DFT results

Q: What does MACE-MPA-0 (machine-learned potential) give for carborundum (SiC) in P-3m1, no. 164 (remark: doubtful: it relaxed to a cell whose proportions differ from the given one's by over 8%)?
A: The volume of the unit cell (Z = 6) is 126.8 Å³.

Task: estimate the PET-MAD-S 1.6 (machine-learned potential) result for Ba3CaSe4 in Cmmm.
Answer: volume of the unit cell 542.4 Å³ and number of formula units Z 2

Q: What does r²SCAN give for Sc2AlN3 in P-3m1, no. 164?
A: The volume of the unit cell is 62.34 Å³ and the number of formula units Z is 1.

Q: What does DFT-LDA give for antiperovskite Ti3InC in Pm-3m, no. 221?
A: The volume of the unit cell is 71.93 Å³ and the number of formula units Z is 1.

Q: What does r2SCAN+U give for NiAu2ZrO4 in C2/m?
A: The volume of the unit cell (16 atoms) is 215.7 Å³.

Q: What does vdW-DF3-opt1 give for BaCuGa in P-6m2?
A: The volume of the unit cell is 76.33 Å³, the number of formula units Z is 1 and the volume per atom is 25.44 Å³.

Task: estimate the r²SCAN result for ScRu2Sb in Fm-3m, no. 225.
Answer: volume of the unit cell 255.4 Å³, number of formula units Z 4 and volume per atom 15.96 Å³

Task: estimate the r2SCAN+rVV10 result for Zr4Cr in R-3m.
Answer: volume of the unit cell (hexagonal axes, Z = 3) 305.3 Å³

Task: estimate the DFT-LDA result for InB3AsPSb2 in P1.
Answer: volume of the unit cell (8 atoms) 142.0 Å³ and volume per atom 17.75 Å³

Q: What does GAM give for Au2NiSn in P4/mmm, no. 123?
A: The volume of the unit cell is 70.37 Å³ and the number of formula units Z is 1.

Q: What does r²SCAN give for La6As2SbBi2P in C2/m, no. 12?
A: The volume of the unit cell is 781.8 Å³ and the number of formula units Z is 2.

Task: estimate the GGA-PBEsol result for Sc4HfAg in P4/mmm.
Answer: volume of the unit cell (Z = 1) 130.9 Å³

Q: What does DFT-LDA give for ScZrZn2 in Fm-3m, no. 225?
A: The volume of the unit cell is 276.7 Å³ and the number of formula units Z is 4.

Task: estimate the r2SCAN+rVV10 result for CsInCl3 in R-3.
Answer: volume of the unit cell (hexagonal axes) 969.6 Å³ and number of atoms in the cell 30

Q: What does r2SCAN+rVV10 give for NaCaLa2Sb3 in Cc, no. 9?
A: The volume of the unit cell (28 atoms) is 897.4 Å³ and the volume per atom is 32.05 Å³.

Task: estimate the MS1 result for MnFe8Ni3 in Pmmm, no. 47.
Answer: volume of the unit cell 138.8 Å³, number of atoms in the cell 12 and volume per atom 11.57 Å³

Q: What does GGA-PBEsol give for Ni8GeSi3 in Pm?
A: The volume of the unit cell is 129.9 Å³ and the number of atoms in the cell is 12.

Task: estimate the r²SCAN result for Na8CeO6 in R-3, no. 148.
Answer: volume of the unit cell (hexagonal axes) 614.2 Å³ and number of formula units Z 3

Task: estimate the SG4 result for Sn3GeTe4 in P4/mmm.
Answer: volume of the unit cell 234.5 Å³ and number of atoms in the cell 8

Task: estimate the MACE-MPA-0+D3(BJ) (machine-learned potential) result for BiSb5Se6Te3 in Cm.
Answer: volume of the unit cell (Z = 2) 849.1 Å³

Task: estimate the r²SCAN result for CdBeSSe in P-4m2, no. 115.
Answer: volume of the unit cell (8 atoms) 166.9 Å³

Task: estimate the PBE+D3(BJ) result for TiReS2Se2 in P-6m2.
Answer: volume of the unit cell 110.9 Å³ and number of formula units Z 1

Task: estimate the r²SCAN result for Pt5Rh2Al7 in Cmmm, no. 65.
Answer: volume of the unit cell 393.0 Å³ and number of formula units Z 2

Q: What does SevenNet-0+D3(BJ) (machine-learned potential) give for diantimony triselenide (Sb2Se3) in C2/m, no. 12?
A: The volume of the unit cell is 512.9 Å³ and the number of atoms in the cell is 20.